SrDyRh<sub>2</sub> in Fm-3m by PBE (remark: 4f moments left out) -> net magnetic moment 0.00 μB per formula unit
AgIn<sub>2</sub>PS<sub>2</sub> in I-4m2 by r²SCAN+rVV10 -> total spin moment 0.00 μB per formula unit
MnInGaAlO6 in P31m by r2SCAN (remark: the magnetic order is undecided) -> total magnetization 1.33 μB per formula unit
Li<sub>5</sub>GeAs<sub>3</sub> in C2/c by r2SCAN -> total magnetic moment 0.00 μB per formula unit
Sr2CuTeO6 in I4/m by PBEsol (remark: other calculations of this phase find no net moment) -> total magnetic moment 1.0 μB/formula unit
SrYScHf₂N₅ in R3m by r2SCAN -> net moment 0.00 μB/formula unit
Tl4SnSe4 in P21/c by r²SCAN+rVV10 -> total spin moment 0.00 μB per formula unit
LaYCrO<sub>6</sub> in P4/nmm by r2SCAN -> total spin moment per formula unit 0.00 μB
KCoCrSe<sub>3</sub> in P2<sub>1</sub>/m by r2SCAN -> net magnetic moment 0.00 μB per formula unit
VMoS<sub>2</sub>Se<sub>2</sub> in Cm by TM (remark: another spin order may be lower) -> magnetic moment 0.85 μB per formula unit
Pt<sub>3</sub>Ni<sub>2</sub>Cd in P4/mmm by PBEsol (remark: another spin order may be lower) -> magnetic moment 1.96 μB per formula unit
Y<sub>2</sub>MnHfO<sub>6</sub> in P2<sub>1</sub>/c by r²SCAN+U -> total spin moment per formula unit 0.00 μB